Simulation summary

We ran DFT (LDA) on NaSrPd4 (space group Cmmm) and found that its total magnetic moment is 0.00 μB/formula unit.
When LaPd3 (space group P63/mmc) is calculated with DFT-r2SCAN, the total magnetization per formula unit is 0.00 μB.